| Crystal | Space group | Theory | Hole effective mass at 9 degrees from the direction perpendicular to the ab plane [m0] | m* of holes at 9° from the a-axis [m0] | mh* along b [m0] |
|---|---|---|---|---|---|
| Tl3Sm2BiSe6 | C2/m | r2SCAN+rVV10 | 0.26 | 0.46 | 0.51 |